First-principles data

| compound | symmetry | functional | remark | enthalpy of mixing ΔH_mix from the Fm-3m end members SrO and BaO [meV per atom] |
|---|---|---|---|---|
| ordered Ba0.5Sr0.5O | P4/mmm | rSCAN | doubtful: it includes the strain energy of another functional's geometry | 57.96 |